Calculated properties

Compound, Space group, System, Functional, Remark, E_form [eV atom⁻¹]
NbTi2C2, #166, -, DFT-r2SCAN, -, -0.8
BaCa(O2)2, P-1, -, DFT-r2SCAN, -, -2.1
NaGaTe2, #156, -, r2SCAN+rVV10, -, -0.5
La8Co3Ag2, P2/m, -, DFT-r2SCAN, -, 0.0
Cu3Sc2AlSiSe8, P-4, -, MS2, doubtful: it includes the strain energy of another functional's geometry, -0.8
YBiIn2O6, #164, 1 + 1 superlattice, DFT (LDA), doubtful: it includes the strain energy of another functional's geometry, -2.3
RbTlSe, #160, -, DFT (LDA), -, -0.7
Ta2Ni4Ir3Se, #119, -, r2SCAN+rVV10, -, -0.5
Sr2PdPtH8, #12, -, RPA@r2SCAN, -, -0.5
Mn2CoSi, #129, -, DFT-r2SCAN, -, -0.3
MgScCrS4, #74, -, DFT-r2SCAN, -, -1.6
La5Zn2Ga, I4/mcm, -, DFT-r2SCAN, -, -0.3
LiGe2Te3, Pnma, -, r2SCAN+rVV10, -, -0.3
Ti3NbIn2, P-3m1, -, DFT-r2SCAN, -, -0.2
Ru2Si, #189, -, PET-OMat-S (machine-learned potential), -, -0.3
ZrW2MoN2, P4mm, -, DFT-HSE06, doubtful: it includes the strain energy of another functional's geometry, -0.1